YPd3Ga4 in P4/mmm, Zn substituting for Ga, 1 in 16; HSE06 hybrid DFT; density of states within about 0.4 eV of the Fermi energy 0.399 states/eV per atom
niobium aluminum indium carbide (Nb$_6$Al$_2$InC$_3$) in No. 8; BEEF-vdW; density of states within about 0.4 eV of the Fermi energy 0.382 states/eV per atom; excess enthalpy over a mechanical mixture of R3m Nb$_2$InC and R3m Nb$_2$AlC 12.49 meV per atom
intermetallic Ti$_4$InPb in No. 38, 1 + 1 superlattice; DFT (PBEsol) (remark: doubtful: it relaxed to a cell whose proportions differ from the given one's by over 8%); density of states within about 0.4 eV of the Fermi energy 1.122 states/eV per atom
Cd$_5$SeSnTe$_5$ in No. 8, on the lattice of SnGe5SeTe5; r2SCAN meta-GGA; density of states within about 0.4 eV of the Fermi energy 0.236 states/eV per atom
calcium niobium nickel arsenide (Ca$_2$NbNi$_3$As$_4$) in No. 115, $\mathrm{V_{Ni}}^{×}$ (4-fold site), 30-atom cell; r2SCAN meta-GGA; density of states within about 0.4 eV of the Fermi energy 0.469 states/eV per atom
calcium copper silicide (CaCu$_6$Si$_2$) in No. 123, $\mathrm{Sb_{Si}}$, 1 in 8; HSE06 hybrid DFT; density of states within about 0.4 eV of the Fermi energy 0.230 states/eV per atom
TiO in P-62m, Ta substituting for Ti (6-fold site), 1 in 18; OFR2; density of states within about 0.4 eV of the Fermi energy 0.386 states/eV per atom
intermetallic Lu$_9$ZnGa$_2$ in No. 65; DFT (PBEsol); density of states within about 0.4 eV of the Fermi energy 1.002 states/eV per atom; arithmetic mean of the Voigt and Reuss shear moduli 37.38 GPa; Hill Young's modulus E$_H$ 91.78 GPa; Poisson's ratio (Hill) 0.228; longitudinal sound speed in the polycrystalline material 3.222 km/s; aggregate shear-wave velocity V$_S$ 1.913 km/s